Computed values

Within r²SCAN, substitutional C on the As or P site at the In0.5Al0.5As/InP(001) heterointerface (incorporated dose: 0.72x10^14 at/cm2) is found to have an energy to transfer the dopant from the InP interior to the interface of -0.31 eV and an energy to transfer the dopant from the In0.5Al0.5As interior to the interface of 0.18 eV.

Within r²SCAN, the P-on-N substitutional defect at the interface of In0.25Ga0.75N on (0001)-oriented GaN (incorporated dose: 0.71x10^14 at/cm2) is found to have an energy to transfer the dopant from the GaN interior to the interface of -0.48 eV, an energy to transfer the dopant from the In0.25Ga0.75N interior to the interface of -0.09 eV and a band offset shift (In0.25Ga0.75N − GaN) of -0.04 eV.

Within r²SCAN, B_Si substitutional impurity at the NiSi(010)∥Si(001) interface (incorporated dose: 0.84x10^14 at/cm2) (remark: an idealized interface; this method failed its lab check) is found to have a ΔE_seg (bulk Si → interface) of -1.07 eV, an energy to transfer the dopant from the NiSi interior to the interface of -1.47 eV and a Schottky barrier height change for electrons relative to the clean interface of 0.05 eV.

As in place of Ge or Si at the interface of Si on Si0.75Ge0.25(001) (1.66×10¹⁴ per cm²) was studied in r²SCAN (remark: the alloy is an ordered stand-in), where its energy to transfer the dopant from the Si0.75Ge0.25 interior to the interface equals -0.01 eV, its ΔE_seg (bulk Si → interface) equals -0.01 eV and its partitioning energy (bulk Si minus bulk Si0.75Ge0.25) equals 0.00 eV.

interfacial Ge_Si in the abrupt model of SiO2 on Si(001) (incorporated dose: 1.69x10^14 at/cm2) was studied in HSE (remark: an idealized interface; this method failed its lab check), where its ΔE_seg (bulk Si → interface) equals -0.05 eV and its electron potential energy step due to the dopant, SiO2 side minus Si side equals -0.02 eV.

N_Si substitutional impurity at the MoSi2(110)∥Si(001) interface (incorporated dose: 1.12x10^14 at/cm2) was studied in HSE (remark: another sort of site lies lower; an idealized interface; the same calculation in r2SCAN failed its lab check), where its energy to transfer the dopant from the MoSi2 interior to the interface equals -3.85 eV.

Within HSE, Sn in place of Ge or Si at the interface of SiO2 on Si0.75Ge0.25(001) (1.66×10¹⁴ per cm²) (remark: an idealized interface; this method failed its lab check) is found to have an energy to transfer the dopant from the Si0.75Ge0.25 interior to the interface of -0.11 eV and an upward shift of the SiO2 band edges relative to those of Si0.75Ge0.25 caused by the dopant of -0.01 eV.

Within HSE, H as an interstitial at the interface of TiSi(010) on Si(110) (1.59×10¹⁴ per cm²) (remark: the contact is strongly strained; an idealized interface; the same calculation in r2SCAN failed its lab check) is found to have a ΔE_seg (bulk Si → interface) of -1.98 eV, an energy to transfer the dopant from the TiSi interior to the interface of -0.53 eV and a partitioning energy (bulk TiSi minus bulk Si) of -1.45 eV.

substitutional B on Ge or Si sites at the Ge/Si(111) interface (incorporated dose: 1.95x10^14 at/cm2) was studied in HSE, where its ΔE_seg (bulk Si → interface) equals -0.55 eV, its ΔE_seg (bulk Ge → interface) equals 0.12 eV and its impurity energy in bulk germanium relative to bulk silicon equals -0.68 eV.

Within r²SCAN, Al substituting for In at the TiN(001)/InP(001) interface (incorporated dose: 1.43x10^14 at/cm2) (remark: an idealized interface; this method failed its lab check on Si and Ge) is found to have an energy to transfer the dopant from the InP interior to the interface of -0.20 eV.

an interstitial O atom at the interface between C54-TiSi2(311) and the Si(111) substrate (incorporated dose: 0.43x10^14 at/cm2) was studied in r²SCAN (remark: the contact is strongly strained; an idealized interface; this method failed its lab check), where its ΔE_seg (bulk Si → interface) equals -0.74 eV and its interface segregation energy relative to bulk C54-TiSi2 equals -1.83 eV.